At the r²SCAN level, trinickel disulphide (Ni3S2) in P-421m shows a unit cell volume of 133.3 Å³ and a number of atoms in the cell of 10.
According to HSE06, Al4SnSb2Se in I-42m has a unit cell volume of 449.8 Å³ and a number of atoms in the cell of 16.
According to r²SCAN, tetragonal lanthanum orthovanadate in I41/amd has a unit cell volume (24 atoms) of 364.8 Å³ and a volume per atom of 15.20 Å³.
According to PBEsol, Sc2InS in R-3m has a unit cell volume (hexagonal axes) of 242.5 Å³, a number of formula units Z of 3 and a volume per atom of 20.21 Å³.
At the r²SCAN level, CoRh8 in I4/mmm shows a unit cell volume (Z = 2) of 242.8 Å³.
According to PBEsol, RuNi2Cu3 in Pm has a unit cell volume (Z = 1) of 68.38 Å³.
According to r²SCAN, antimony dioxide (SbO2) in P42/mnm has a unit cell volume of 81.48 Å³, a number of atoms in the cell of 6 and a volume per atom of 13.58 Å³.
At the r²SCAN level, Ti3Pd4Sb4 in Pm shows a unit cell volume of 213.9 Å³ and a number of atoms in the cell of 11.